Computed values

| formula | symmetry | theory | cell volume per atom [Å³/atom] |
|---|---|---|---|
| tantalum phosphide (TaP) | P-6m2 | r2SCAN | 15.8 |
| KMgScTe3 | Cmcm | r2SCAN | 32.8 |